orthorhombic Na2CuH3 [Cmce, #64], Co-for-Cu substitution
functional: r2SCAN with HSE06 band edges
(+/2+) double donor level above the valence band: 0.18 eV
(+/2+) double donor level below the conduction band: 3.46 eV
(0/+) donor level above the valence band: 1.34 eV
donor ionization energy (0/+): 2.31 eV
acceptor ionization energy (-/0): 2.71 eV
(-/0) acceptor level below the conduction band: 0.94 eV

cubic HfZr3CN3 [Pm-3m, #221]
functional: DFT (r2SCAN)
ε1 at 633 nm: -9.6
imaginary part of the relative permittivity at 633 nm: 2.8

hexagonal HoHSe(11-22) slab [P-6m2, #187], half a layer of HoHSe termination above HoHSe
functional: DFT (r2SCAN)
remark: 4f levels left out
unoccupied surface-state depth (Ec − Ess): 0.10 eV
isotropic surface stress f (tensile positive): 0.6 N/m

monoclinic Na2SrUBr8 [P2/m, #10]
functional: r2SCAN+U
hull distance: 44 meV per atom
mass per unit volume: 3.98 g cm⁻³

tetragonal CuHg2AlSe4 [I-42m, #121]
functional: r2SCAN+SOC
calculated min. direct gap: 0.163 eV

F-43m GaAs(111)B on Pmn21 Cu2HgSiSe4(010)
functional: r2SCAN+rVV10
interface separation energy: 0.78 J/m^2
shortest interatomic distance across the interface: 2.35 Å
interface dipole potential step ΔV: 0.23 eV

Magnéli phase tetravanadium heptoxide
functional: PBE+U
formation energy: -2.48 eV/atom
measured: formation enthalpy = -2.5 eV/atom (298 K)

Ba0.5Pb0.5TiO3–NaNbO3 heterointerface, pseudomorphic on KTaO3(001)
functional: a dielectric-dependent hybrid + SOC
remark: this method failed a lab check: barrier for electrons
barrier height for electrons going from Ba0.5Pb0.5TiO3 to NaNbO3: -0.126 eV